With r2SCAN, we obtain for Gd2SiO5 in P21/c a thermal expansion at 300 K (a) of 5.6 ppm/K, a thermal expansion at 300 K (b) of 12.4 ppm/K and a thermal expansion at 300 K (c) of 7.7 ppm/K.
With r2SCAN, we obtain for stannite-type Cu2HgSnSe4 a thermal expansion at 300 K (a) of 10.8 ppm/K, a thermal expansion at 300 K (b) of 10.8 ppm/K and a thermal expansion at 300 K (c) of 7.4 ppm/K.